MACE-MPA-0 (machine-learned potential) run on filled skutterudite Ru₄YP₁₂, sulfur dopant on a phosphorus site (S_P), site fraction 1/24 finished: substitution energy E_sub = 0.20 eV
r2SCAN run on LaNiSiN in P4/nmm, P substituting for N, 1 in 8 finished: substitution energy E_sub = 1.63 eV
PBEsol+D3 run on CsHF in C2/m, chlorine dopant on a fluorine site (Cl_F), site fraction 1/8 (remark: doubtful: it includes the strain energy of another functional's geometry) finished: substitution energy E_sub = 1.90 eV
MS-PBEl run on clausthalite (lead selenide), zirconium dopant on a lead site (Zr_Pb), site fraction 1/16 (remark: doubtful: it includes the strain energy of another functional's geometry) finished: substitution energy E_sub = -0.68 eV